Simulation summary

GGA-PBEsol run on Ag₂AlGaTe₄ [I4̄, tetragonal] finished: unit-cell volume = 477.9 Å³, number of formula units Z = 2
r2SCAN meta-GGA run on Pu3As2O2 [C2/m] finished: unit cell volume = 282.8 Å³, number of atoms in the cell = 14
optB86b-vdW run on Ge₄SeS₇ [C2/c, monoclinic] finished: conventional cell volume = 1203 Å³, number of formula units Z = 4
SevenNet-0 (machine-learned potential) run on BaLaFeTaO6 [Cm] finished: unit cell volume = 276.9 Å³, number of formula units Z = 2
r2SCAN meta-GGA run on Mg₄HgIn [Pmmm, orthorhombic] finished: unit-cell volume = 130.3 Å³, number of formula units Z = 1
GGA-PBE run on La₅Si₃ [I4/mcm, tetragonal] finished: cell volume (Z = 4) = 894.1 Å³
r2SCAN meta-GGA run on BaSrCu₂As₂ [P3̄m1, trigonal] finished: unit-cell volume (6 atoms) = 142.0 Å³
PET-MAD-S 1.6 (machine-learned potential) run on ScTi₂Si₂ [P4/mbm, tetragonal] finished: unit-cell volume = 163.5 Å³, number of atoms in the cell = 10